Simulation summary

| Compound | Symmetry | experiment | Theory | Result |
|---|---|---|---|---|
| C12H17NO3 | #2 | - | r2SCAN+rVV10 | energy above hull (E_hull) 114 meV/atom; cohesive energy Ec 4.71 eV atom⁻¹; ρ 1.42 g/cm3 |
| half-Heusler HfNiSn | #216 | density = 10.5 g/cm³ (AgAsMg type, powder, X-ray density) | DFT (r2SCAN) | energy above hull (E_hull) 0.0 meV/atom; cohesive energy Ec 5.44 eV atom⁻¹; ρ 10.54 g/cm3; formation enthalpy with spin-orbit coupling -0.680 eV atom⁻¹ |
| RbNp(AsO4)2 | #148 | - | DFT (r2SCAN) | energy above hull (E_hull) 11 meV/atom; cohesive energy Ec 4.82 eV atom⁻¹; ρ 4.75 g/cm3; formation enthalpy with spin-orbit coupling -2.012 eV atom⁻¹ |
| RbLiHgBr4 | #11 | - | r2SCAN+rVV10 | energy above hull (E_hull) 40 meV/atom; cohesive energy Ec 2.58 eV atom⁻¹; ρ 4.78 g/cm3; formation enthalpy with spin-orbit coupling -1.279 eV atom⁻¹ |
| SrHgGa2Cl8 | #148 | - | r2SCAN+rVV10 | energy above hull (E_hull) 70 meV/atom; cohesive energy Ec 3.22 eV atom⁻¹; ρ 3.47 g/cm3; formation enthalpy with spin-orbit coupling -1.608 eV atom⁻¹ |
| Tl2B12H12 | #202 | - | DFT (r2SCAN) | energy above hull (E_hull) 0.0 meV/atom; cohesive energy Ec 4.34 eV atom⁻¹; ρ 2.98 g/cm3; formation enthalpy with spin-orbit coupling -0.225 eV atom⁻¹ |
| Fr3Ca2Cl7 | #139 | - | r2SCAN+rVV10 | energy above hull (E_hull) 3 meV/atom; ρ 4.07 g/cm3; formation enthalpy with spin-orbit coupling -2.601 eV atom⁻¹ |
| NaCe2Br6 | #162 | - | r2SCAN+U | energy above hull (E_hull) 45 meV/atom; ρ 3.99 g/cm3 |
| BaCaCdAs2 | #36 | - | r2SCAN+rVV10 | energy above hull (E_hull) 0.0 meV/atom; cohesive energy Ec 3.57 eV atom⁻¹; ρ 5.22 g/cm3 |
| KCu2H3Se2O10 | #12 | - | r2SCAN+U | energy above hull (E_hull) 0.0 meV/atom; ρ 3.95 g/cm3 |
| BaMgTaN3 | #63 | - | DFT (r2SCAN) | energy above hull (E_hull) 1 meV/atom; cohesive energy Ec 5.67 eV atom⁻¹; ρ 7.26 g/cm3; formation enthalpy with spin-orbit coupling -1.319 eV atom⁻¹ |
| C6H6BrNO2 | #14 | - | r2SCAN+rVV10 | energy above hull (E_hull) 195 meV/atom; cohesive energy Ec 4.87 eV atom⁻¹; ρ 2.00 g/cm3 |